Calculated properties

- V3MoRh6 (space group P21/m): DFT (r2SCAN) magnetization M 0.00 μB/atom
- Bi2MgTe4 (space group R-3m), holes: HSE06+SOC highest power factor normalised by the relaxation time at 300 K with a Seebeck coefficient of magnitude no less than 100 microvolts per K 3.6 ×10¹⁰ W/(m K² s)
- ScInTe3 (space group Cmc21), holes: HSE06+SOC largest ratio of power factor to scattering time at 300 K 3.7 ×10¹⁰ W/(m K² s), largest ratio of power factor to scattering time at 600 K 11 ×10¹⁰ W/(m K² s), largest ratio of power factor to scattering time at 900 K 19 ×10¹⁰ W/(m K² s)
- ScGaAl6 (space group Cmmm): DFT (r2SCAN) magnitude of CQ(Ga) 19.5 MHz, maximum gallium nuclear quadrupole resonance (NQR) frequency 9.79 MHz
- Cs2Cu3ZrF12 (space group P21/m): DFT (r2SCAN) computed energy band gap 0.90 eV
- AlSiCN (space group P3m1), (10-11) face: r2SCAN+rVV10 (remark: may be polar) surface energy 3.48 J m-2
- PbAcO2I (space group P21/m): hybrid DFT (HSE06) computed smallest valence-to-conduction band separation at the same k-point 4.08 eV, computed band gap including spin-orbit coupling 3.66 eV, computed Eg^dir (with SOC) 3.86 eV
- BaPb2CdBr8 (space group P2/m): r2SCAN+rVV10 centroid of the occupied Cd 4d PDOS (E_VBM = 0) -7.53 eV, Br 4p orbital occupancy per atom 5.6, centroid of the occupied Br 4p PDOS (E_VBM = 0) -1.63 eV
- LaY3Ag4 (space group P4/mmm): DFT (r2SCAN) Vzz at the La nucleus -7.60 ×10²¹ V/m², EFG asymmetry (La) 0.00, magnitude of CQ(La) 37.9 MHz, maximum lanthanum nuclear quadrupole resonance (NQR) frequency 8.12 MHz
- Sc4AuGeC (space group Cmcm): DFT (r2SCAN) ε2 at 0.5 eV excluding the intraband (Drude) term 18, ε2 at 0.75 eV excluding the intraband (Drude) term 17, ε2 at 1 eV excluding the intraband (Drude) term 20, ε2 at 1.25 eV excluding the intraband (Drude) term 21, ε2 at 1.5 eV excluding the intraband (Drude) term 16, ε2 at 2 eV excluding the intraband (Drude) term 18
- Cs4AuCuAs2 (space group C2/m), +0.75% uniaxial strain along [100]: DFT (r2SCAN) volume per atom 35.9 Å³/atom
- CuAu5Bi4 (space group I4): DFT (r2SCAN) volume per atom 22.6 Å³/atom
- FeSe2 (space group C2/m): DFT (r2SCAN) average distance from the Fe site to its 6 nearest neighbors 2.381 Å
- Au8Al2Bi (space group C2/m): DFT (r2SCAN) unscreened Drude plasma energy 5.38 eV, smallest principal Drude plasma energy ħω_p 5.13 eV, −ε1/ε2 at 633 nm 0.85, solar absorptance at zero transmittance 26 %, luminous transmittance T_lum for a 10 nm thin film 19 %, width of the photon-energy range with hyperbolic dispersion 0.00 eV
- HfTiAs2 (space group P63mc), (0001) surface, ending in half a plane of As over Ti and, on the other side, ending in half a plane of As over Hf: DFT (r2SCAN) average surface energy of the two slab faces 1.92 J m-2, mean tensile surface stress τ (in-plane average) 1.3 N/m
- ScNbPt2Sn2 (space group Pmn21): hybrid DFT (HSE06) high-frequency relative permittivity 16.3, refractive index (RI) 4.04, birefringence 0.029, sub-gap reflectivity R 0.364, electronic polarizability volume 24.9 Å³ per formula unit
- sapphire (Al2O3), Ge–N complex (Ge(Al)–N(O)): hybrid DFT (HSE06) metastable (+2/+3) level relative to the valence band maximum 0.49 eV, metastable (+2/+3) level's depth below the conduction band minimum 7.62 eV, metastable acceptor ionization energy (−1/0) 6.57 eV, metastable (−1/0) level's depth below the conduction band minimum 1.54 eV, metastable (−2/−1) level relative to the valence band maximum 6.28 eV, metastable (−2/−1) level's depth below the conduction band minimum 1.83 eV
- Zr2InN (space group Cmcm): DFT (r2SCAN) average partial charge on zirconium by Bader partitioning 1.40 e, average partial charge on indium by Bader partitioning -0.83 e, average partial charge on nitrogen by Bader partitioning -1.96 e
- Sr2LaBiO6 (space group P21/c), electrons: HSE06+SOC Seebeck coefficient S at T = 600 K and doping concentration 1e+18 cm⁻³ -555 μV/K, Seebeck coefficient S at T = 600 K and doping concentration 1e+19 cm⁻³ -360 μV/K, Seebeck coefficient S at T = 600 K and doping concentration 1e+20 cm⁻³ -194 μV/K, Seebeck coefficient S at T = 600 K and doping concentration 1e+21 cm⁻³ -83 μV/K
- CaAu2F8 (space group I422), at 600 K: DFT (r2SCAN) lattice thermal conductivity 1.3 W/mK, κ_lat without phonon-isotope scattering 1.3 W/mK, polycrystalline lattice thermal conductivity (100 nm grain size) 1.1 W/mK, lattice thermal diffusivity αL 0.50 mm²/s, constant-volume heat capacity 2.61 MJ/(m³ K), heat-capacity-weighted anharmonic linewidth-to-frequency ratio in percent 7.1
- Cr4B (space group Pmmm): DFT (r2SCAN) magnetization M 0.11 μB/atom
- Nb2Fe5SiB2 (space group P4/mbm): DFT (r2SCAN) magnetization M 0.00 μB/atom
- NaBeAsO4 (space group I-4): DFT (r2SCAN) energy separation between the two highest valence bands 0.00 eV
- NbV2Mo (space group Pmma): DFT (r2SCAN) ΔHf -0.04 eV atom⁻¹
- BaMnBi2O8 (space group C2/m): DFT (PBEsol) maximum site-projected spin moment 2.499 Bohr magnetons
- CsPoF6 (space group R-3m): DFT (r2SCAN) Vzz at the Cs nucleus 5.54 ×10²¹ V/m², EFG asymmetry (Cs) 0.00, magnitude of CQ(Cs) 0.459 MHz, maximum cesium nuclear quadrupole resonance (NQR) frequency 0.098 MHz, Vzz at the Po nucleus -4.72 ×10²¹ V/m², EFG asymmetry (Po) 0.00
- BaScSe2F (space group P4/mmm), at 600 K: DFT (r2SCAN) κ_lat (a axis) 1.8 W/mK, lattice thermal conductivity along the b axis 1.8 W/mK, c-axis lattice thermal conductivity 3.3 W/mK
- YTeBr (space group Pmmn): r2SCAN+rVV10 ΔHf -1.87 eV atom⁻¹
- bismuthinite (Bi2S3) (space group Pnma), V on Bi's site, site 4c at 0.01 0.25 0.17: r2SCAN+rVV10 with HSE06 band edges unpaired electron count at charge +2 0.00, unpaired electron count at charge +1 1, unpaired electron count at charge 0 2, unpaired electron count at charge -1 3
- FeTa2O6 (space group Pbcn): r2SCAN+U ΔHf -2.86 eV atom⁻¹
- Ba2Ge2Te5 (space group Pna21), Ba vacancy, site 4a at 0.18 0.06 0.48: r2SCAN+rVV10 with HSE06 band edges (remark: further charges may be stable) (−2/−1) level relative to the valence band maximum 0.63 eV, (−2/−1) level's depth below the conduction band minimum 0.72 eV
- Y4PSeS2 (space group P2/m): DFT (r2SCAN) shortest Y–S distance 2.74 Å, shortest Y–P distance 2.76 Å, shortest Y–Se distance 2.88 Å